Computed values

Task: estimate the r2SCAN with HSE06 band edges result for Co on Sc's site in YScO3 in P63cm (in the growth that favours it most).
Answer: defect formation energy at the valence band maximum (q = +2) -1.32 eV, defect formation energy at the valence band maximum (q = +1) -0.64 eV, defect formation energy at the valence band maximum (q = 0) 0.64 eV, defect formation energy at the valence band maximum (q = -1) 2.86 eV and defect formation energy at the valence band maximum (q = -2) 7.47 eV

Q: What does r2SCAN with HSE06 band edges give for nitrogen substituting for oxygen in barium indium oxide BaIn2O4 in P2_1/m (site 2e at 0.15 0.25 0.07, in the growth that favours it most) (remark: further charges may be stable)?
A: The defect formation energy at the valence band maximum (q = 0) is 2.96 eV and the defect formation energy at the valence band maximum (q = -1) is 4.77 eV.

Q: What does r2SCAN with HSE06 band edges give for Pt vacancy in Ba3ZnPtO6 in R-3c (in the growth that favours it most) (remark: further charges may be stable)?
A: The defect formation energy at the valence band maximum (q = +2) is 4.51 eV, the defect formation energy at the valence band maximum (q = 0) is 5.10 eV, the defect formation energy at the valence band maximum (q = -2) is 6.72 eV, the defect formation energy at the valence band maximum (q = -3) is 7.42 eV and the defect formation energy at the valence band maximum (q = -4) is 9.02 eV.

Q: What does r2SCAN with HSE06 band edges give for samarium substituting for potassium in K3(SeO4)F in I4/mcm (site 8h at 0.19 0.69 0, in the growth that favours it most) (remark: further charges may be stable)?
A: The defect formation energy at the valence band maximum (q = +2) is -5.00 eV, the defect formation energy at the valence band maximum (q = +1) is -0.85 eV and the defect formation energy at the valence band maximum (q = 0) is 2.90 eV.